Computed values

Q: What does DFT-r2SCAN give for CsCuHgF<sub>6</sub> in Imma?
A: The energy above hull is 0.0 meV/atom, the cohesive energy is 3.17 eV/atom, the density is 5.73 g/cm³ and the formation energy with spin-orbit coupling is -2.020 eV/atom.

Task: estimate the HSE06 + SOC result for electrons in Sr3Ge2B6O16 in P-1.
Answer: Seebeck coefficient at 600 K (doping 1e+18 per cm³) -516 μV/K, Seebeck coefficient at 600 K (doping 1e+19 per cm³) -320 μV/K, Seebeck coefficient at 600 K (doping 1e+20 per cm³) -142 μV/K and Seebeck coefficient at 600 K (doping 1e+21 per cm³) -33 μV/K

Q: What does r2SCAN+rVV10 give for C<sub>13</sub>H<sub>10</sub>Br<sub>2</sub>N<sub>2</sub>O in P2<sub>1</sub>2<sub>1</sub>2?
A: The electron mass (along c) is 2.1 m_e, the electron mass (along b) is 4.4 m_e and the electron mass (along a) is 30 m_e.

Q: What does DFT-r2SCAN give for Ca<sub>2</sub>PdAuP<sub>2</sub> in P-6m2?
A: The nearest neighbours (Au–P) is 2.40 Å, the nearest neighbours (Pd–P) is 2.40 Å and the nearest neighbours (Ca–P) is 3.10 Å.

Task: estimate the DFT-r2SCAN result for IrCuCdH6 in C2.
Answer: electrons per atom (filled shells, H 1s) 1.2 and band centre from the valence band top (filled shells, H 1s) -5.04 eV

Q: What does r2SCAN with HSE06 band edges give for interstitial H in K2LiGaF6 in Fm-3m (in the growth that favours it most)?
A: The formation energy with Fermi level at valence band top (charge +1) is -3.04 eV and the formation energy with Fermi level at valence band top (charge -1) is 9.82 eV.

Task: estimate the r2SCAN+rVV10 result for amorphous C<sub>0.58</sub>H<sub>0.28</sub>Si<sub>0.14</sub> (mass density 1.901 g cm⁻³) (remark: a learned potential made the glass; this method failed its lab check; its conductivities tend to be low).
Answer: Allen-Feldman thermal conductivity (100 K) 0.372 W/(m K), Allen-Feldman thermal conductivity (150 K) 0.563 W/(m K), Allen-Feldman thermal conductivity (200 K) 0.712 W/(m K), Allen-Feldman thermal conductivity (250 K) 0.826 W/(m K), Allen-Feldman thermal conductivity (400 K) 1.03 W/(m K) and Allen-Feldman thermal conductivity (500 K) 1.11 W/(m K)

Task: estimate the DFT-r2SCAN result for Tm<sub>2</sub>Mn<sub>12</sub>P<sub>7</sub> in P-6.
Answer: states at the Fermi level 0.55 per eV per atom

Task: estimate the r2SCAN+rVV10 result for C<sub>12</sub>H<sub>14</sub>Cl<sub>4</sub>N<sub>4</sub>O<sub>2</sub>Pt in P-1.
Answer: distance to the next valence band 0.03 eV

In experiments on Ar (solid, Fm-3m) at ambient pressure, the exciton binding energy is 2.1 eV (single crystal, n=1 Frenkel exciton) and the refractive index is 1.29 (20 K).
Q: What does HSE06+BSE give for hcp Ar (4 GPa)?
A: The binding energy of the lowest direct exciton is 1.535 eV, the energy of the lowest bright exciton is 9.330 eV and the refractive index at 589 nm with excitons is 1.550.

Q: What does DFT-r2SCAN give for CoSnS in P2<sub>1</sub>/c?
A: The mean on site force constant (Co) is 216 N/m, the mean on site force constant (Sn) is 140 N/m and the mean on site force constant (S) is 191 N/m.

Task: estimate the DFT-r2SCAN result for defect chalcopyrite ZnGa<sub>2</sub>S<sub>4</sub> in I-4.
Answer: formation energy -0.89 eV/atom

Q: What does DFT-r2SCAN give for LaZn<sub>2</sub>Ga<sub>2</sub> in I4/mmm?
A: The elastic constant (C11) is 129 GPa, the elastic constant (C12) is 38.1 GPa, the elastic constant (C13) is 62.6 GPa, the elastic constant (C33) is 124 GPa, the elastic constant (C44) is 55.3 GPa and the elastic constant (C66) is 47.0 GPa.

Task: estimate the DFT-r2SCAN result for CaAgAuZn<sub>2</sub> in Imm2.
Answer: elastic constant (C11) 75.6 GPa, elastic constant (C12) 61.9 GPa, elastic constant (C13) 67.8 GPa, elastic constant (C22) 75.3 GPa, elastic constant (C23) 65.0 GPa and elastic constant (C33) 116 GPa

Q: What does r2SCAN+rVV10 give for CuI<sub>2</sub>Br<sub>4</sub> in P1?
A: The volume is 31.1 Å³/atom.

Q: What does DFT-r2SCAN give for ScZr<sub>5</sub>Al<sub>2</sub> in Pbam?
A: The electrons per atom (filled shells, Sc 3d) is 1.8, the band centre from the Fermi level (filled shells, Sc 3d) is -1.31 eV, the electrons per atom (filled shells, Zr 4d) is 3.2, the band centre from the Fermi level (filled shells, Zr 4d) is -1.48 eV, the electrons per atom (filled shells, Al 3p) is 2.4 and the band centre from the Fermi level (filled shells, Al 3p) is -2.20 eV.

Q: What does DFT-r2SCAN give for LiCa<sub>2</sub>CuH<sub>6</sub> in Fm-3m?
A: The mean Bader basin volume (Li) is 3.0 Å³, the mean Bader basin volume (Ca) is 13.2 Å³, the mean Bader basin volume (Cu) is 12.1 Å³ and the mean Bader basin volume (H) is 8.7 Å³.

Task: estimate the an independent-particle absorption spectrum (r2SCAN, shifted to HSE06's gap) result for Pb<sub>4</sub>HfTiO<sub>8</sub> in P-4b2.
Answer: theoretical height of the onset of absorption above the band gap 0.35 eV, birefringence at 589 nm 0.039 and refractive index at 589 nm 2.37

Task: estimate the r2SCAN+rVV10 result for Mg<sub>2</sub>P<sub>2</sub>Se<sub>6</sub> in R-3.
Answer: formation energy -0.73 eV/atom

Task: estimate the DFT-r2SCAN result for 6H-perovskite Ba<sub>3</sub>MgSb<sub>2</sub>O<sub>9</sub>.
Answer: highest polar longitudinal frequency 747 cm-1

Task: estimate the DFT-HSE06 result for Rb<sub>2</sub>CoSe<sub>2</sub> in Ibam.
Answer: theoretical least direct gap 3.44 eV

Task: estimate the rVV10 result for HfTe<sub>5</sub> in Cm.
Answer: lowest optical phonon at the zone centre (negative if imaginary) 28.36 cm⁻¹

Q: What does r2SCAN+rVV10 give for the C2/m TaSb<sub>2</sub> (001)/P6<sub>3</sub>22 BaAl<sub>2</sub>O<sub>4</sub> (0001) interface (remark: this method failed a lab check: work of separation)?
A: The work of separation is 1.59 J/m².

Task: estimate the DFT-HSE06 result for L12 Ni<sub>3</sub>Al (remark: without LO-TO splitting).
Answer: highest zone-center phonon 334 cm-1